Calculated properties

The (0 0 1) facet of Ba2CuP2O8 [C2/m, #12] (t_film = 19.8 Å) was studied in GGA-PBEsol (remark: not the ground state), where its valence band maximum below the vacuum level equals 5.01 eV. The (100) surface of CsSb2F7 [C2/c] (ending in half a plane of Cs over F, from the bulk band edges) was studied in r²SCAN, where its valence band maximum below the vacuum level equals 5.10 eV. Within HSE, the (1 1 0) facet of AgAlTeSe [Cc, #9] (outermost layer Ag, subsurface Te, from the bulk band edges) is found to have a valence band maximum below the vacuum level of 5.76 eV. Within r²SCAN, the (001) surface of Hg3BeSe4 [I-42m] is found to have a valence band maximum below the vacuum level of 5.52 eV. The (1 0 1) facet of β-K2SO4-type dirubidium tetrachlorocobaltate (outermost layer 2 Cl, subsurface Rb, from the bulk band edges) was studied in r2SCAN+U+rVV10, where its valence band maximum below the vacuum level equals 6.37 eV. Within HSE, the (1 3 -3) facet of beta-lithium metatitanate (outermost layer Li2TiO3, subsurface Li2TiO3, from the bulk band edges) is found to have a valence band maximum below the vacuum level of 7.12 eV. Within r²SCAN, the (1 1 0) facet of wurtzite-stannite copper zinc tin sulphide (outermost layer S, subsurface Zn, from the bulk band edges) is found to have a valence band maximum below the vacuum level of 4.90 eV. In experiments on Cu2ZnSnS4 (I-4), the surface ionisation energy is 5.28 eV (single crystal, XPS). The (11-20) facet of Ni2InSbO6 [R3, #146] (outermost layer O, subsurface O and O, from the bulk band edges) was studied in HSE, where its valence band maximum below the vacuum level equals 8.43 eV. Within r2SCAN+rVV10, the (1 1 1) facet of Pb3SnTe4 [P4/mmm, #123] (outermost layer PbTe, subsurface SnTe, from the bulk band edges) is found to have a valence band maximum below the vacuum level of 4.20 eV. A sheet of InSbSe [Cm] (2 layers) was studied in r2SCAN+rVV10 (remark: doubtful), where its valence band maximum below the vacuum level equals 4.97 eV. Within TASK, the (0 0 1) facet of InAlSe2 [C2/c, #15] (t_film = 12.3 Å) is found to have a valence band maximum below the vacuum level of 5.30 eV. Within GGA-PBEsol, a neutral Se vacancy (site 2 of 3) in a sheet of In2Ga2Se3Te (periodic cell with 32 atoms) (remark: doubtful) is found to have a valence band maximum below the vacuum level of 5.56 eV. The (0 2 1) facet of Mg3Fe4V6O24 [P-1, #2] (outermost layer half a plane of O, subsurface O, O, O, O, half a plane of O and O, from the bulk band edges) was studied in HSE, where its valence band maximum below the vacuum level equals 8.94 eV. The (1 0 0) facet of titanium orthosilicate [F-43m, #216] (outermost layer half a plane of O, subsurface Si, from the bulk band edges) was studied in r²SCAN, where its valence band maximum below the vacuum level equals 8.17 eV. Within r²SCAN, the (1 0 2) facet of Zn4Se3S [I-42m, #121] is found to have a valence band maximum below the vacuum level of 6.04 eV. Within r2SCAN+rVV10, the (0 1 0) facet of Ba2AlS4 [P-1, #2] (outermost layer Ba, subsurface Ba and 3 S, from the bulk band edges) is found to have a valence band maximum below the vacuum level of 4.52 eV. The (0 0 1) facet of caesium tetrachloroaluminate [Pnma, #62] (outermost layer Cl, subsurface Cl and CsCl2, from the bulk band edges) was studied in HSE, where its valence band maximum below the vacuum level equals 8.71 eV. The (1 1 0) facet of clinopyroxene zinc metasilicate [C2/c, #15] (outermost layer O (out of SiO2), subsurface SiO (out of SiO2) and O, from the bulk band edges) was studied in HSE, where its valence band maximum below the vacuum level equals 9.93 eV. The (011) surface of C6H12N2O6P2Zn2 [P21/c] (ending in half a plane of C over ONH3, from the bulk band edges) was studied in r2SCAN+rVV10, where its valence band maximum below the vacuum level equals 5.65 eV. Within r²SCAN, the (11-20) facet of CdZnSeS [R3m, #160] (outermost layer CdZnSeS, subsurface CdZnSeS, from the bulk band edges) is found to have a valence band maximum below the vacuum level of 5.61 eV. The (1 0 1) facet of AgBi2F12 [P-1, #2] (outermost layer F, subsurface F and F, from the bulk band edges) was studied in r2SCAN+rVV10, where its valence band maximum below the vacuum level equals 9.52 eV. The (011) surface of C5H4N2O5Pb [P21/c] (ending in HO over CN (out of C2H5ON2), CH5ON (out of C2H5ON2) and C, from the bulk band edges) was studied in HSE, where its valence band maximum below the vacuum level equals 6.88 eV. Within r²SCAN, the (1 0 0) facet of BaAl4S7 [Pmn2_1, #31] (outermost layer BaS, subsurface AlS2, from the bulk band edges) is found to have a valence band maximum below the vacuum level of 5.62 eV. Within r2SCAN+rVV10, the (010) surface of K2NaTeSe2Cl [Amm2] is found to have a valence band maximum below the vacuum level of 3.95 eV.